First-principles data

r2SCAN meta-GGA predicts that Th2RuPt3Si4 in P-4m2 has an atomic volume of 17.6 A^3/atom.

r2SCAN meta-GGA gives monoclinic CoCuS2Se2 in P2_1/c, No. 14 a shear modulus G of 49 GPa and a tensile modulus of 125 GPa.